DFT-r2SCAN gives Sc4C2ON (I-4m2, No. 119) an interband ε_2 at 3 eV of 5.4 and an interband ε_2 at 5 eV of 6.5. r2SCAN+rVV10 predicts that TiCuBi (Pmma, No. 51) has an interband ε_2 at 0.5 eV of 30, an interband ε_2 at 0.75 eV of 23, an interband ε_2 at 1 eV of 21, an interband ε_2 at 1.25 eV of 23, an interband ε_2 at 1.5 eV of 26 and an interband ε_2 at 2 eV of 19. DFT-r2SCAN predicts that Sr3Cu4Au2 (C2/m) has an interband ε_2 at 0.5 eV of 40, an interband ε_2 at 0.75 eV of 20, an interband ε_2 at 1 eV of 9.2, an interband ε_2 at 1.25 eV of 9.7, an interband ε_2 at 1.5 eV of 14 and an interband ε_2 at 2 eV of 9.8. DFT-r2SCAN gives Hf3Al3C (Fd-3m, No. 227) an interband ε_2 at 3 eV of 17 and an interband ε_2 at 5 eV of 9.9. DFT-r2SCAN predicts that GdCu2In (Fm-3m) has an interband ε_2 at 3 eV of 9.7 and an interband ε_2 at 5 eV of 11. DFT-r2SCAN gives MgIn6Bi (C2/m, No. 12) an interband ε_2 at 3 eV of 7.3 and an interband ε_2 at 5 eV of 2.3. DFT-r2SCAN predicts that ZrTi2AgC (P4/mmm, No. 123) has an interband ε_2 at 0.5 eV of 16, an interband ε_2 at 0.75 eV of 23, an interband ε_2 at 1 eV of 20, an interband ε_2 at 1.25 eV of 23, an interband ε_2 at 1.5 eV of 22 and an interband ε_2 at 2 eV of 23. DFT-r2SCAN predicts that Mn3Pd4Sn (I4/mmm) has an interband ε_2 at 0.5 eV of 50, an interband ε_2 at 0.75 eV of 45, an interband ε_2 at 1 eV of 38, an interband ε_2 at 1.25 eV of 39, an interband ε_2 at 1.5 eV of 28 and an interband ε_2 at 2 eV of 21. DFT-r2SCAN predicts that Y2ZrIn (P4/mmm) has an interband ε_2 at 0.5 eV of 61, an interband ε_2 at 0.75 eV of 37, an interband ε_2 at 1 eV of 29, an interband ε_2 at 1.25 eV of 31, an interband ε_2 at 1.5 eV of 30 and an interband ε_2 at 2 eV of 18. DFT-r2SCAN gives CaMg3Pd (Cmmm, No. 65) an interband ε_2 at 3 eV of 3.8 and an interband ε_2 at 5 eV of 3.1. DFT-r2SCAN predicts that SrMg4Pd2 (P4_2/mnm, No. 136) has an interband ε_2 at 3 eV of 6.3 and an interband ε_2 at 5 eV of 2.4. DFT-r2SCAN gives Mg4TaNb3N8 (R-3m, No. 166) an interband ε_2 at 0.5 eV of 2.0, an interband ε_2 at 0.75 eV of 0.56, an interband ε_2 at 1 eV of 0.34, an interband ε_2 at 1.25 eV of 0.33, an interband ε_2 at 1.5 eV of 0.38 and an interband ε_2 at 2 eV of 0.42. DFT-r2SCAN predicts that RhPd4Pt5 (P4/mmm, No. 123) has an interband ε_2 at 3 eV of 12 and an interband ε_2 at 5 eV of 4.3. DFT-r2SCAN predicts that Ca2Pd2Pt (C2/c, No. 15) has an interband ε_2 at 0.5 eV of 38, an interband ε_2 at 0.75 eV of 32, an interband ε_2 at 1 eV of 27, an interband ε_2 at 1.25 eV of 24, an interband ε_2 at 1.5 eV of 19 and an interband ε_2 at 2 eV of 14. DFT-r2SCAN gives Zr3C2S (P6_3/mmc, No. 194) an interband ε_2 at 0.5 eV of 48, an interband ε_2 at 0.75 eV of 42, an interband ε_2 at 1 eV of 28, an interband ε_2 at 1.25 eV of 24, an interband ε_2 at 1.5 eV of 19 and an interband ε_2 at 2 eV of 14. DFT-r2SCAN predicts that Mg2PtZn6 (C2/m, No. 12) has an interband ε_2 at 3 eV of 12 and an interband ε_2 at 5 eV of 4.2. DFT-r2SCAN predicts that In2Ga5Al (P-1, No. 2) has an interband ε_2 at 0.5 eV of 130, an interband ε_2 at 0.75 eV of 74, an interband ε_2 at 1 eV of 54, an interband ε_2 at 1.25 eV of 46, an interband ε_2 at 1.5 eV of 44 and an interband ε_2 at 2 eV of 34. DFT-r2SCAN gives SrIrAl4 (Cmcm) an interband ε_2 at 3 eV of 11 and an interband ε_2 at 5 eV of 5.0. DFT-r2SCAN predicts that Ca2RhSn2 (C2/m, No. 12) has an interband ε_2 at 3 eV of 7.9 and an interband ε_2 at 5 eV of 5.7. DFT-r2SCAN predicts that BaRhZnIn2 (P4/mmm, No. 123) has an interband ε_2 at 3 eV of 12 and an interband ε_2 at 5 eV of 5.5. DFT-r2SCAN predicts that La3Zn3In2 (Cmcm) has an interband ε_2 at 0.5 eV of 63, an interband ε_2 at 0.75 eV of 43, an interband ε_2 at 1 eV of 31, an interband ε_2 at 1.25 eV of 30, an interband ε_2 at 1.5 eV of 28 and an interband ε_2 at 2 eV of 22. DFT-r2SCAN gives MgRh4Sn3 (I4/mmm) an interband ε_2 at 0.5 eV of 74, an interband ε_2 at 0.75 eV of 33, an interband ε_2 at 1 eV of 18, an interband ε_2 at 1.25 eV of 14, an interband ε_2 at 1.5 eV of 14 and an interband ε_2 at 2 eV of 13. DFT-r2SCAN gives Ag2ZnGaS4 (I-4, No. 82) an interband ε_2 at 3 eV of 0.61 and an interband ε_2 at 5 eV of 4.7. DFT-r2SCAN gives LaIn2Ga (P4/mmm, No. 123) an interband ε_2 at 3 eV of 6.4 and an interband ε_2 at 5 eV of 8.1.